the cesium thallium neptunium oxide Cs₃TlNp₂O₉ in P3̄m1 was studied in r2SCAN + spin-orbit coupling, where its VB spin splitting equals 0.00 meV, its linear spin-splitting coefficient for holes equals 0.00 eV Å, its CB spin splitting equals 0.00 meV and its linear spin-splitting coefficient of the conduction band equals 0.00 eV Å.
amorphous B50Y32Al18 oxide was studied in r2SCAN+rVV10 (remark: a learned potential made the glass), where its phonon heat capacity Cv(100 K) in the harmonic approximation equals 0.241 J g⁻¹ K⁻¹, its phonon heat capacity Cv(150 K) in the harmonic approximation equals 0.366 J g⁻¹ K⁻¹, its phonon heat capacity Cv(200 K) in the harmonic approximation equals 0.466 J g⁻¹ K⁻¹, its phonon heat capacity Cv(250 K) in the harmonic approximation equals 0.549 J g⁻¹ K⁻¹, its phonon heat capacity Cv(300 K) in the harmonic approximation equals 0.616 J g⁻¹ K⁻¹ and its phonon heat capacity Cv(400 K) in the harmonic approximation equals 0.717 J g⁻¹ K⁻¹.
hexagonal CsMnF₃ in P6₃/mmc was studied in r2SCAN+U, where its atomic volume equals 17 Å^3/atom.
Within r2SCAN meta-GGA, antifluorite Mg₂Pb is found to have a bulk modulus of 42 GPa. Experiment gives it a bulk modulus of 38.6 GPa.
the La-Pd-Al compound La₂Pd₃Al in P6₃/mmc was studied in r2SCAN meta-GGA, where its 400–700 nm absorption cross section per volume of a sphere in water in the small-particle limit equals 17 μm²/μm³ and its 700–1350 nm absorption cross section per volume of a sphere in water in the small-particle limit equals 4.6 μm²/μm³.
Within r2SCAN+rVV10, Ba2GaSb2 in Ibam is found to have a formation enthalpy of -1.0 eV atom⁻¹.
The Hᵢ defect in potassium gold sulfide KAuS₅ in Ibam was studied in r2SCAN with HSE06 band edges, where its zero-phonon line for hole capture in charge state -1 equals 1.36 eV, its relaxation energy for hole capture in charge state -1 equals 0.29 eV, its Eem (radiative h⁺ capture, initial charge -1) equals 1.07 eV and its full width at half maximum of the emission band at 300 K for hole capture at charge -1 equals 0.37 eV.
the K₂Na₄PI₃(0001) surface in P3̄m1 was studied in r2SCAN meta-GGA, where its surface energy equals 0.3 J/m².
the strontium bismuth selenide SrBi₂Se₄ in Cmcm was studied in r2SCAN+rVV10, where its magnitude of the Bi quadrupole coupling constant equals 129 MHz and its highest nuclear quadrupole resonance frequency of bismuth equals 21.6 MHz.
A (112) slab of Dy-Ni-Sn compound Dy₂Ni₂Sn in Immm was studied in RPBE, where its adsorption energy of atomic nitrogen at the GGA-RPBE level equals -0.55 eV.
Ba₂VS₃F₂ in Pnma (calculated at 300 K) was studied in r2SCAN meta-GGA, where its a-axis lattice thermal conductivity equals 2.9 W/(m·K), its lattice thermal conductivity along [010] equals 2.2 W/(m·K) and its c-axis lattice thermal conductivity equals 1.9 W/(m·K).
the Mn-Cu-Au compound MnCuAu₂ in I4/mmm was studied in r2SCAN meta-GGA, where its total magnetic moment per atom equals 0.0 Bohr magnetons per atom.
SrMnS2 in P21/c was studied in r2SCAN meta-GGA, where its convex hull distance ΔE_hull equals 31 meV/atom, its atomisation energy per atom equals 4.49 eV atom⁻¹ and its ρ_calc equals 3.68 g/cc.
the thallium magnesium uranium telluride Tl₄MgU₃Te₈ in R3̄m was studied in r2SCAN+rVV10, where its Tl 6s orbital occupancy per atom equals 1.9, its thallium 6s band centre (filled states only, Fermi level at zero) equals -5.39 eV, its Tl 6p orbital occupancy per atom equals 1.0, its U 6d orbital occupancy per atom equals 2.2, its U 5f orbital occupancy per atom equals 3.1 and its uranium 5f band centre (filled states only, Fermi level at zero) equals -0.68 eV.
Within r2SCAN meta-GGA, the zinc phosphide Zn₇P₁₀ in Fdd2 is found to have a Zn 3d orbital occupancy per atom of 10, a centroid of the occupied Zn 3d PDOS (E_VBM = 0) of -6.82 eV, a P 3p orbital occupancy per atom of 4.0 and a centroid of the occupied P 3p PDOS (E_VBM = 0) of -3.35 eV.
Within r2SCAN meta-GGA, Mg₈B₅N₁₀I in Imma (calculated at 600 K) is found to have an a-axis lattice thermal conductivity of 4.9 W/(m·K), a lattice thermal conductivity along [010] of 3.7 W/(m·K) and a c-axis lattice thermal conductivity of 4.0 W/(m·K).